First-principles data

Crystal & Symmetry & Case & Functional & Result \\
\hline
ordered Na$_{0.5}$Li$_{0.5}$Ti$_2$O$_3$ & #164 & (1+1) SL & revPBE & calculated VBM–CBM gap 0.0 eV \\
Y$_5$Ni$_2$Sn & #140 & - & r²SCAN & total magnetic moment per atom 0.0 Bohr magnetons per atom \\
In$_2$AlPSb$_2$ & #119 & - & PET-OMat-S (machine-learned potential) & lowest optical phonon frequency at Γ (imaginary shown as negative) 46.36 cm⁻¹; Tr(κ$_L$)/3 at 300 K 14.35 W m⁻¹ K⁻¹; in-plane (⊥ c) lattice thermal conductivity at 300 K 16.13 W m⁻¹ K⁻¹; average lattice thermal conductivity of the isotopically pure crystal at 300 K 14.46 W m⁻¹ K⁻¹ \\
CaPbS$_2$ & #141 & - & vdW-DF-cx & calculated VBM–CBM gap 1.5 eV \\